[r²SCAN] manganese cobalt germanide MnCoGe (space group P6_3mc): Wulff shape elongation = 1, average surface energy of the equilibrium crystal shape = 1.32 J/m2